Q: What does DFT-r2SCAN give for Sr3Mo2Al3 (P4/nmm, #129)?
A: The cell volume (16 atoms) is 517.4 Å³ and the volume per atom is 32.34 Å³.

Task: estimate the DFT-r2SCAN result for PdCr2O6 (P4_2/mnm, #136).
Answer: unit cell volume (Z = 2) 175.7 Å³

Q: What does SevenNet-l3i5 (machine-learned potential) give for NbWMo (P3m1)?
A: The cell volume V (3 atoms) is 49.99 Å³.

Task: estimate the PBE+D3(BJ) result for Mo2S3Te (P3m1, #156).
Answer: unit cell volume (6 atoms) 112.6 Å³

Task: estimate the DFT-r2SCAN result for Ba3MoN4 (Pbca, #61).
Answer: volume of the conventional unit cell 1377 Å³ and number of atoms in the cell 64

Q: What does DFT-PBE give for WGe2 (tungsten digermanide) (I4/mmm, #139)?
A: The unit cell volume (6 atoms) is 92.52 Å³.

Task: estimate the DFT-PBE result for Mg2CdCo3O6 (P3m1, #156).
Answer: volume of the unit cell 122.3 Å³, number of formula units Z 1 and volume per atom 10.19 Å³

Q: What does DFT-PBEsol give for BaTiS4 (C2/c)?
A: The volume of the conventional unit cell is 640.9 Å³ and the number of atoms in the cell is 24.